Calculations on the Ru 3d core level of ScRu4B4 [I41/acd] (reference: ruthenium, in space group 194) with r2SCAN meta-GGA yield a XPS binding energy referenced to E_F of 279.50 eV, a core-level ΔE_b of -0.50 eV, an initial-state contribution to the core-level shift of -0.69 eV and a relaxation contribution to the binding energy shift of 0.18 eV.
With r2SCAN meta-GGA, we obtain for the Mo 3d core level of MoGe2 [Pnma] (reference: molybdenum, in space group 229) a XPS binding energy referenced to E_F of 227.53 eV, a core-level ΔE_b of -0.37 eV, an initial-state contribution to the core-level shift of -0.36 eV and a relaxation contribution to the binding energy shift of -0.01 eV.
With r2SCAN meta-GGA, we obtain for the W 4f core level of WCo3 [P-6m2] (reference: tungsten, in space group 229) a XPS binding energy referenced to E_F of 30.66 eV, a core-level ΔE_b of -0.74 eV, an initial-state contribution to the core-level shift of -0.61 eV and a relaxation contribution to the binding energy shift of -0.13 eV.
Calculations on the XPS Ti 2p3/2 signal of epsilon-TiO with r²SCAN+U yield a XPS binding energy referenced to E_F of 456.75 eV.
With r2SCAN meta-GGA, we obtain for the XPS Bi 4f signal of Bi3Se4 [R-3m, no. 166] (reference: bismuth, in space group 166) a XPS binding energy referenced to E_F of 157.94 eV, a core-level ΔE_b of 0.94 eV, an initial-state contribution to the core-level shift of 1.29 eV and a relaxation contribution to the binding energy shift of -0.36 eV.
Calculations on the XPS Si 2p3/2 signal of Li2BaMg2Si2 [R-3m, no. 166] with HSE06 hybrid DFT (remark: The crystal has few states at the Fermi level, so the lifted electron may raise that level in the supercell, and the energy with it. In r2SCAN such crystals' lines lay up to 0.8 eV above those with the electron taken out) yield a XPS binding energy referenced to E_F of 98.25 eV.
With HSE06 hybrid DFT, we obtain for the XPS Sr 3d5/2 signal of CrB-type SrGe [Cmcm, no. 63] a XPS binding energy referenced to E_F of 132.41 eV.